titanium tungsten carbide TiWC2 (space group P4/mmm) by SevenNet-0 (machine-learned potential) => volume of the conventional unit cell (Z = 1) 41.24 Å³
Cl2GeY2 (space group P-3m1) by r2SCAN+D3(BJ) => volume of the conventional unit cell (5 atoms) 131.1 Å³
MgZnYSi2 (space group Pmmm) by HSE06 => volume of the conventional unit cell (5 atoms) 93.63 Å³
chromium molybdenum telluride CrMoTe4 (space group P-6m2) by r2SCAN+rVV10 => volume of the conventional unit cell 158.2 Å³, number of atoms in the cell 6, volume per atom 26.36 Å³
As2Cs4MnS8 (space group P-1) by r2SCAN+rVV10 => volume of the conventional unit cell (30 atoms) 924.0 Å³
KNa2CuO2 (space group I4/mmm) by PET-MAD-S 1.6+D3(BJ) (machine-learned potential) => volume of the conventional unit cell 190.6 Å³, number of formula units Z 2
palladium chromium oxide PdCrO2 (space group R-3m) by r²SCAN => volume of the conventional unit cell (hexagonal axes, Z = 3) 133.9 Å³
In-Bi compound In5Bi3 (space group I4/mcm) by r2SCAN+rVV10 => volume of the conventional unit cell (32 atoms) 901.4 Å³
ISeY (space group Pmmn) by LDA => volume of the conventional unit cell 196.9 Å³, number of atoms in the cell 6, volume per atom 32.81 Å³
AgCuILiS3Te (space group P1) by GGA-PBEsol => volume of the conventional unit cell (Z = 1) 186.4 Å³
lanthanum tantalum oxide LaTaO4 (space group Pbca) by PET-OMAD-S (machine-learned potential) (remark: doubtful) => volume of the conventional unit cell 674.4 Å³, number of atoms in the cell 48, volume per atom 14.05 Å³
barium phosphide Ba2P (space group Fd-3m) by GGA-PBEsol => volume of the conventional unit cell 2271 Å³, number of atoms in the cell 48